{"compound": "MnO5PV", "space_group": "C2/c, #15", "method": "DFT (r2SCAN)", "magnetic moment [μB/formula unit]": 3.00}
{"compound": "BBe2FO3", "space_group": "Pbca, #61", "method": "DFT (r2SCAN)", "magnetic moment [μB/formula unit]": 0.00}
{"compound": "Fe4Sb12Te", "space_group": "Im-3, #204", "method": "DFT (r2SCAN)", "magnetic moment [μB/formula unit]": 0.00}
{"compound": "C3Gd2Mo2", "space_group": "C2/m, #12", "method": "DFT (r2SCAN)", "magnetic moment [μB/formula unit]": 0.00}
{"compound": "Ba7CaW16O48(TeO3)8", "space_group": "Cm", "method": "DFT (r2SCAN)", "magnetic moment [μB/formula unit]": 0.00}
{"compound": "Co2MgO6Sb", "space_group": "R3, #146", "method": "r2SCAN+U", "magnetic moment [μB/formula unit]": 3.0}
{"compound": "BiCrO4", "space_group": "Cmcm, #63", "method": "DFT (PBEsol)", "remark": "other calculations of this phase find no net moment", "magnetic moment [μB/formula unit]": 1.00}
{"compound": "AlTe2Y6", "space_group": "P-62m, #189", "method": "r2SCAN+rVV10", "magnetic moment [μB/formula unit]": 2.73}